With r2SCAN+rVV10 with HSE06 band edges, we obtain for Cr(100) (Im-3m) on LiBr(100) (Fm-3m) (remark: this method failed a lab check: a barrier's change between two metals on one substrate) a φBn of 1.81 eV and a φBp of 4.32 eV.